MS0 gives aluminum arsenate (AlAsO$_{4}$) (I4$_{1}$/amd) a conventional cell volume of 238.3 Å³ and a number of atoms in the cell of 24.

HSE06 hybrid DFT gives Ga2(CN2)3 (R-3c) a volume of the conventional unit cell (hexagonal axes, 66 atoms) of 759.7 Å³.

r2SCAN meta-GGA predicts that RuPt$_{2}$AgAl$_{4}$ (R$\bar{3}$m) has a volume of the unit cell (hexagonal axes, Z = 3) of 343.1 Å³.

r2SCAN meta-GGA gives rhombohedral CaC$_{6}$ a unit cell volume (hexagonal axes) of 217.1 Å³ and a number of formula units Z of 3.

HSE06 hybrid DFT predicts that Mg$_{2}$AlSn (I4/mmm) has a conventional cell volume of 169.2 Å³ and a number of atoms in the cell of 8.

DFT-LDA predicts that MgZrPd2 (P63/mmc) has a cell volume V (8 atoms) of 136.5 Å³ and a volume per atom of 17.07 Å³.

r2SCAN+rVV10 gives CrNbSe$_{4}$ (P2/m) a unit cell volume (Z = 1) of 134.1 Å³.

DFT-LDA gives lithium orthoantimonate (Li$_{3}$SbO$_{4}$) (P$\bar{4}$3m) a unit cell volume (8 atoms) of 147.4 Å³.

r2SCAN meta-GGA predicts that KBiTeO$_{6}$ (P312) has a cell volume of 150.7 Å³ and a number of atoms in the cell of 9.

DFT (PBEsol) predicts that Sn$_{2}$CSi$_{2}$ (R3m) has a volume of the conventional unit cell (hexagonal axes) of 632.8 Å³, a number of formula units Z of 6 and a volume per atom of 21.09 Å³.

DFT (PBE) predicts that NdCrCo$_{3}$C (P6/mmm) has a cell volume V of 154.0 Å³ and a number of formula units Z of 2.

DFT (PBE) predicts that La$_{12}$Ni$_{6}$Pb (Im$\bar{3}$) has a unit cell volume of 1081 Å³, a number of atoms in the cell of 38 and a volume per atom of 28.45 Å³.